DFT results

1. Ge2TaTi (No. 47): PET-OMAD-S (machine-learned potential) frequency of the lowest Γ-point optical mode (negative values denote imaginary frequencies) 100.5 1/cm
2. AlIn3Ti6Zn2 (No. 107): PET-OMAD-S (machine-learned potential) frequency of the lowest Γ-point optical mode (negative values denote imaginary frequencies) 89.11 1/cm
3. Al3As2GaP2 (No. 38), [100] axis strained uniaxially by +0.8%: r2SCAN+D3(BJ) frequency of the lowest Γ-point optical mode (negative values denote imaginary frequencies) 80.92 1/cm, average high-frequency dielectric constant 8.339, mean long-wavelength refractive index 2.888
4. Y2TaNbSi2 (P-4m2): PET-MAD-S 1.6 (machine-learned potential) frequency of the lowest Γ-point optical mode (negative values denote imaginary frequencies) 121.2 1/cm
5. BrHIY (No. 186), [0001] axis strained uniaxially by -2%: HSE06+D3 frequency of the lowest Γ-point optical mode (negative values denote imaginary frequencies) 13.99 1/cm
6. Ga4N2PSb (No. 115): r2SCAN frequency of the lowest Γ-point optical mode (negative values denote imaginary frequencies) 53.85 1/cm
7. Ga2PSb (No. 160): r2SCAN frequency of the lowest Γ-point optical mode (negative values denote imaginary frequencies) 41.83 1/cm
8. TiMoNi2Zn2 (P-3m1): SevenNet-0 (machine-learned potential) frequency of the lowest Γ-point optical mode (negative values denote imaginary frequencies) 76.76 1/cm
9. SrIrGa3 (I4mm): SevenNet-l3i5 (machine-learned potential) frequency of the lowest Γ-point optical mode (negative values denote imaginary frequencies) 46.60 1/cm
10. ZrCuSi2 (P4/nmm): r2SCAN frequency of the lowest Γ-point optical mode (negative values denote imaginary frequencies) 142.5 1/cm
11. FLi2O2Rh (No. 164): r2SCAN+D3(BJ) frequency of the lowest Γ-point optical mode (negative values denote imaginary frequencies) 127.4 1/cm, average high-frequency dielectric constant 4.667, mean long-wavelength refractive index 2.160, optical birefringence (extraordinary minus ordinary) -0.644
12. CoO6P2 (No. 162): PBEsol (remark: not the ground state) frequency of the lowest Γ-point optical mode (negative values denote imaginary frequencies) 206.5 1/cm
13. BiO5P (No. 15): r2SCAN frequency of the lowest Γ-point optical mode (negative values denote imaginary frequencies) 72.60 1/cm, average high-frequency dielectric constant 4.091, mean long-wavelength refractive index 2.023
14. CoPt3 (No. 139): PBEsol frequency of the lowest Γ-point optical mode (negative values denote imaginary frequencies) 108.7 1/cm
15. IrO8Ti2W (No. 35): PET-OMat-S (machine-learned potential) frequency of the lowest Γ-point optical mode (negative values denote imaginary frequencies) 113.4 1/cm
16. CuRhTi4 (No. 65): MACE-MPA-0 (machine-learned potential) frequency of the lowest Γ-point optical mode (negative values denote imaginary frequencies) 117.2 1/cm